First-principles data

double perovskite tricalcium tungstate, (0 1 0)-oriented surface, top layer O, then O and CaO / r²SCAN / surface energy γ: 1.20 J/m2
CoLaMg (Cmcm, No. 63) / r²SCAN / molecular-field ordering temperature: 1410 K / Curie–Weiss temperature: 1210 K